Computed values

When Sr6TiO8 in No. 225 is calculated with r2SCAN+SOC, the valence spin splitting is 0.00 meV, the valence spin splitting coefficient α is 0.00 eV Å, the conduction spin splitting is 0.00 meV and the conduction spin splitting coefficient α is 0.00 eV Å.